Crystal	Space group	Functional	Result
HgGeSe₃	C222, No. 21	r²SCAN+rVV10	unit cell volume 543.8 Å³; number of formula units Z 4; volume per atom 27.19 Å³
Ag3In	C2/m	r²SCAN	volume of the conventional unit cell 147.5 Å³; number of formula units Z 2
CsTl2NpBr6	P21/c	r²SCAN+U	volume of the conventional unit cell (20 atoms) 818.8 Å³
K₄ZrTe₄	P4₂/nmc, No. 137	r²SCAN+rVV10	unit cell volume (18 atoms) 744.7 Å³
Ni	Fm-3m	EAM (force field)	unit cell volume (4 atoms) 43.61 Å³
orthorhombic perovskite magnesium titanium trioxide	Pnma, No. 62	rigid-ion Morse (force field)	volume of the conventional unit cell 201.6 Å³; number of atoms in the cell 20
Na₂RuO₃	C2/m, No. 12	r²SCAN	cell volume V 266.4 Å³; number of formula units Z 4
Ta₃V₂Ga₃C	P6₃/mcm, No. 193	PBE	unit-cell volume (18 atoms) 257.4 Å³
EuTcH₈	C2/m, No. 12	r²SCAN	volume of the conventional unit cell (Z = 4) 336.8 Å³; volume per atom 8.420 Å³
Ti5SiN8	F-43m	PBE	volume of the unit cell 589.8 Å³; number of atoms in the cell 56; volume per atom 10.53 Å³
Ruddlesden-Popper Sr₂ZrO₄	-	r²SCAN+rVV10	cell volume 214.6 Å³; number of formula units Z 2; volume per atom 15.33 Å³
NbPd₂	I4/mmm, No. 139	r²SCAN+SOC	cell volume (6 atoms) 95.42 Å³